Computed values

r2SCAN+rVV10 gives Pm-3m TmMg(110) on a P6<sub>3</sub>/mmc YCuO<sub>2</sub>(10-10) substrate a minimum distance across the interface d<sub>min</sub> of 2.01 Å and an interfacial dipole of 0.68 eV.

r2SCAN+rVV10 with HSE06 band edges predicts that a R-3m Bi<sub>2</sub>Se<sub>3</sub>(0001)/Fm-3m Li<sub>3</sub>Sb(111) junction has a valence band step from Li<sub>3</sub>Sb to Bi<sub>2</sub>Se<sub>3</sub> of -1.39 eV.

r2SCAN+U+rVV10 gives a (010) slab of Bi<sub>2</sub>CoO<sub>3</sub>(SO<sub>4</sub>) in Pbcm (terminated by half a plane of O over Co, from the bulk band edges) a CBM depth below vacuum of 3.75 eV.

DFT (r2SCAN) gives V<sub>3</sub>B<sub>2</sub> in P4/mbm (at T = 300 K) a median free path of the heat carriers of 270 nm, a median group speed of heat-conducting phonon modes of 5.4 km/s and a median phonon lifetime (heat-carrying modes) of 48 ps.

DFT (r2SCAN) gives Y<sub>6</sub>MgNi<sub>2</sub> in Immm an imaginary part of the interband dielectric function at 0.5 eV of 57, an imaginary part of the interband dielectric function at 0.75 eV of 49, an imaginary part of the interband dielectric function at 1 eV of 37, an imaginary part of the interband dielectric function at 1.25 eV of 31, an imaginary part of the interband dielectric function at 1.5 eV of 24 and an imaginary part of the interband dielectric function at 2 eV of 16.

DFT (r2SCAN) gives CaNb<sub>2</sub>S<sub>4</sub> in Pbcm a linear pressure coefficient of E<sub>g</sub> of 4.4 meV/GPa, a computed band-gap deformation potential dE_g/d ln V of -0.38 eV, a computed V(∂E<sub>g</sub>^dir/∂V) of -0.48 eV and a bulk modulus of elasticity of 86.4 GPa.

DFT (r2SCAN) gives Mg<sub>3</sub>(PO<sub>4</sub>)<sub>2</sub>-III a mean Bader charge on magnesium atoms of 1.78 e, a mean Bader charge on phosphorus atoms of 3.89 e and a mean Bader charge on oxygen atoms of -1.64 e.

DFT (r2SCAN) gives ZrPd5Au6 in Cmmm an imaginary part of the interband dielectric function at 3 eV of 14 and an imaginary part of the interband dielectric function at 5 eV of 5.8.